DFT results

Crystal & Symmetry & Theory & Result \\
\hline
Sc5Se4 & I4/m & DFT-r2SCAN & cell volume 418.1 Å³; number of atoms in the cell 18 \\
Cs2CaI3Cl & Immm & DFT (LDA) & cell volume (Z = 2) 588.7 Å³; volume per atom 42.05 Å³ \\